Calculations on a Sn substitutional on Te (Sn_Te) in TlSe-type InGaTe2 (space group I4/mcm, tetragonal) (1-in-16 replacement) with HSE06 yield a calculated widest gap near the Fermi level of 0.298 eV and a calculated gap between filled and empty levels of 0.298 eV. With TASK, we obtain for a neutral Tl vacancy (V_Tl) (next to 4 Br, 2 I and 1 Tl) in Tl5Br3I2 (space group C2/m, monoclinic) (30-atom simulation cell) a calculated widest gap near the Fermi level of 3.965 eV and a calculated gap between filled and empty levels of 0.000 eV.